Computed values

AM05 gives FePtNi (Amm2, #38) a net moment of 3.85 μB/formula unit. r2SCAN+rVV10 gives Au2SbAsTe2 (P21/c, #14) a net moment of 0.00 μB/formula unit. r²SCAN predicts that Nb6PdGa (Pm-3) has a net moment of 1.70 μB/formula unit. r2SCAN+U gives LiCoNbO4 (Cmc21, #36) a net moment of 0.00 μB/formula unit. PBE0 gives TmBO3 (P-62c, #190) (remark: 4f moments left out) a net moment of 0.00 μB/formula unit. r²SCAN gives perovskite CaSnO3 a net moment of 0.00 μB/formula unit. r2SCAN+rVV10 gives ThCd3P2Se2 (R3m, #160) a net moment of 0.00 μB/formula unit. GGA-PBEsol gives Co7Cu2Ag (Amm2, #38) (remark: another spin order may be lower) a net moment of 11.05 μB/formula unit. r²SCAN predicts that MnN2 (Pa-3) has a net moment of 3.0 μB/formula unit. r²SCAN predicts that TaCo2Cu (I4/mmm, #139) has a net moment of 0.00 μB/formula unit. r²SCAN predicts that Tc2Os7C (P-6m2, #187) has a net moment of 0.00 μB/formula unit. GGA-PBEsol predicts that Fe4Co3Pd (Cmmm) (remark: another spin order may be lower) has a net moment of 17.02 μB/formula unit. GGA-PBEsol predicts that CrNi2Pd (P4/mmm, #123) has a net moment of 2.22 μB/formula unit. r2SCAN+U predicts that CrO(SO4) (Pnma) has a net moment of 0.00 μB/formula unit. r2SCAN+rVV10 predicts that CsInBr4 (Pnma, #62) has a net moment of 0.00 μB/formula unit. r²SCAN predicts that Nb6CrRu5 (Cmmm, #65) has a net moment of 0.00 μB/formula unit. r²SCAN predicts that Ba3Ti3O8 (Cmcm) has a net moment of 1.97 μB/formula unit. r2SCAN+rVV10 gives CsVSe2S (P-1) a net moment of 0.00 μB/formula unit. r²SCAN predicts that Ba8Bi3AsSe2 (C2) has a net moment of 0.00 μB/formula unit. GGA-PBE gives Ni2MnIn (P4/mmm, #123) (remark: another spin order may be lower) a net moment of 4.14 μB/formula unit. r2SCAN+U predicts that RbFe5Ti5F36 (P2/m, #10) (remark: the magnetic order is undecided) has a net moment of 5.00 μB/formula unit. r²SCAN predicts that Ti2Fe5AlB2 (P4/mbm) has a net moment of 4.63 μB/formula unit. r²SCAN gives Sc3Mn2Ga9 (Immm, #71) a net moment of 0.00 μB/formula unit. r²SCAN gives WO3 (R-3c) a net moment of 0.00 μB/formula unit. r²SCAN predicts that WRu (P-3m1) has a net moment of 0.00 μB/formula unit. GGA-PBEsol gives epsilon-Fe3N a net moment of 5.76 μB/formula unit. GGA-PBEsol predicts that Ta2Mn4FeIr (Pm, #6) (remark: not the ground state) has a net moment of 5.26 μB/formula unit. r²SCAN gives Cs2U3Si2O13 (R-3m, #166) (remark: the magnetic order is undecided) a net moment of 2.0 μB/formula unit. r2SCAN+rVV10 gives C3AsN3F8 (C2/c) a net moment of 0.00 μB/formula unit. r2SCAN+U+rVV10 gives Fe2Sb4O(CO2)4F24 (C2, #5) a net moment of 0.00 μB/formula unit. r2SCAN+U+rVV10 gives FeMoCl6 (R3) a net moment of 0.00 μB/formula unit. MGGAC predicts that TiNbMn2 (P4/mmm, #123) has a net moment of 0.55 μB/formula unit.